DFT results

formula & symmetry & method & result \\
\hline
tetragonal BaPdAuAl2 & P4/nmm & r2SCAN & bulk modulus 67 GPa \\
ZnGaSnAs3 & P2221 & HSE06 & computed band gap 0.90 eV \\
NaB3O5 & P21/c & HSE06+D3 & lattice constant a 8.867 Å; lattice constant b 11.038 Å; lattice constant c 12.029 Å; cell angle β 90.07 degrees \\
tetragonal Mg6SnAl & P4/mmm & PBEsol+D3(BJ) & computed band gap 0.00 eV \\